First-principles data

Ga9Pt2Yb3 in Immm, no. 71 | r2SCAN | density of states at the Fermi level: 0.50 per eV per atom
Sb4As2Se3 in C2/m, no. 12 | r²SCAN+rVV10 | density of states at the Fermi level: 0.037 per eV per atom
SnPt6Ba2As in C2/m, no. 12 | r2SCAN | density of states at the Fermi level: 0.32 per eV per atom
CaLaNiZn in Amm2 | r2SCAN | density of states at the Fermi level: 0.59 per eV per atom
AlRhNi8La2 in Cmmm, no. 65 | r2SCAN | density of states at the Fermi level: 0.70 per eV per atom
ErMo6Se8 in R-3 | r2SCAN | density of states at the Fermi level: 0.50 per eV per atom
Ga6Mg2Sc in P6/mmm, no. 191 | r2SCAN | density of states at the Fermi level: 0.34 per eV per atom
Pd5Zr4Ca in P4/mmm, no. 123 | r2SCAN | density of states at the Fermi level: 0.77 per eV per atom
MnCrB in Fddd, no. 70 | r2SCAN | density of states at the Fermi level: 0.77 per eV per atom
Ag4Y3Ge4 in Immm, no. 71 | r2SCAN | density of states at the Fermi level: 0.21 per eV per atom
PtRhFeMg in F-43m, no. 216 | r2SCAN | density of states at the Fermi level: 0.83 per eV per atom
K2CuMnSe4 in Fddd | r²SCAN+rVV10 | density of states at the Fermi level: 0.065 per eV per atom
Zn6CuCa in P4/mmm, no. 123 | r2SCAN | density of states at the Fermi level: 0.38 per eV per atom
Y3C2Bi in P63/mmc | r2SCAN | density of states at the Fermi level: 0.61 per eV per atom
TaTe2 in P6_3/mmc, no. 194 | r²SCAN+rVV10 | density of states at the Fermi level: 0.54 per eV per atom
Pd5Y2Ge2 in P4/mmm, no. 123 | r2SCAN | density of states at the Fermi level: 0.32 per eV per atom